Crystal  Symmetry  Method  High-frequency dielectric constant  Vibrational part of the static dielectric constant  Optical refractive index  Refractive index anisotropy (Δn)  R (below Eg)  Electronic polarizability αe [Å³ per formula unit]
cubic CsSnBr₃  Pm3̄m, #221  r²SCAN and r²SCAN+rVV10  6.81  54.3  2.61  0.000  0.199  30.3